Computed values

At the PBEsol+D3(BJ) level, Cd3HgZn2TeSe5 [Cm] (remark: doubtful: it includes the strain energy of another functional's geometry) shows a mixing energy relative to Cd<sub>3</sub>HgZn<sub>2</sub>Te<sub>6</sub> and Cd<sub>3</sub>HgZn<sub>2</sub>Se<sub>6</sub> in the Cm structure of 6.917 meV/atom.